Computed values

Compound, Space group, Theory, Result
hexagonal Ti2Cr3Si, P63/mmc, r2SCAN, ε_2^inter(0.5 eV) 80; ε_2^inter(0.75 eV) 49; ε_2^inter(1 eV) 43; ε_2^inter(1.25 eV) 46; ε_2^inter(1.5 eV) 37; ε_2^inter(2 eV) 32
orthorhombic Li4GeO4 (lithium orthogermanate), Cmcm, r2SCAN, frequency of the highest phonon mode 843 1/cm; zone-center wavenumber ν_LO of the highest longitudinal mode 843 1/cm; average phonon frequency ⟨ω⟩ 431 1/cm; θ_D (from mean phonon frequency) 826 K; widest phononic band gap 53 1/cm; phonon zero-point energy E_ZP 80.1 meV per atom
Zn2BeO3, Imm2, r2SCAN, elastic shear modulus 65.5 GPa; modulus of elasticity in tension 174 GPa; Poisson's ratio 0.33; crystal density 5.25 g/cm³; bulk modulus under hydrostatic loading 166 GPa; universal anisotropy index A^U 1.2
orthorhombic BaMo2O7 (barium dimolybdate), Pbcm, r2SCAN, atomic volume 18.0 A^3/atom